Calculated properties

1. RuRh$_2$Ga$_4$ in I4/mmm: r²SCAN density of electronic states at ε$_F$ 0.51 per eV per atom
2. M-yttrium orthotantalate, Nd at the Y position, at the chemical potential limit most favorable to the defect: r²SCAN with HSE06 band edges energy of formation for net charge 0 with the electron chemical potential at the VBM 0.18 eV
3. Ir (001) on a GeO$_2$ (110) (rutile type) substrate: r²SCAN+rVV10 (remark: this method failed a lab check: a work of adhesion's change between two substrates) work of separation (WoS) 1.69 J/m², work of adhesion (capped at twice the metal surface energy) 1.69 J/m², wetting angle 122 degrees
4. Li$_3$PaPu$_2$S$_6$ in C2/m: r²SCAN calculated band gap of the insulating spin channel 3.22 eV
5. BaTaO$_3$ in Pm-3m, cell parameters taken from BaPuO$_3$: OFR2 N(E) within ~0.2 eV of E$_F$ 0.316 states/eV per atom
6. K$_2$Ce$_2$PuSe$_6$ in C2/m: r²SCAN+rVV10 magnitude of the Ce spin magnetic moment with spin-orbit coupling 0.74 μB, magnitude of the Pu spin magnetic moment with spin-orbit coupling 4.36 μB
7. Ta2WSi6 in C222: GGA-PBEsol (remark: without LO-TO splitting) highest Γ-point phonon frequency 428 1/cm
8. Li$_2$SO$_4$·H$_2$O in P2$_1$: HSE optical permittivity ε$_{opt}$ 2.15, optical index n 1.47, optical anisotropy Δn 0.031, reflectance in the transparent region below the gap 0.036, optical polarizability 6.78 Å³ per formula unit; vs experimental value: refractive index = 1.4863 (at 589 nm, greatest principal value), size of the birefringence = 0.024 (single crystal, at 1064 nm)
9. Y$_5$Sn$_2$Sb$_2$ in Cmce: r²SCAN+rVV10 unscreened plasma frequency 1.71 eV, RMS Fermi velocity 2.38 ×10⁵ m/s, resistivity–mean free path product (ρλ) 45.3 ×10⁻¹⁶ Ω m², plasma frequency along the direction where it is lowest 1.07 eV, ω$_p$,max 2.00 eV, best-axis ρλ 34.0 ×10⁻¹⁶ Ω m²
10. RbSc$_2$Cl$_7$ in Cmmm: GGA-PBEsol (remark: doubtful) hole conductivity effective mass (directional harmonic mean) 2.028 m_e
11. KUVO6 in P21/c: r²SCAN bandgap (r2SCAN, SOC not included) 2.38 eV
12. SrZn$_2$As$_2$ in Pnma, (0 0 1)-oriented surface: r²SCAN surface energy per unit area 0.68 J/m²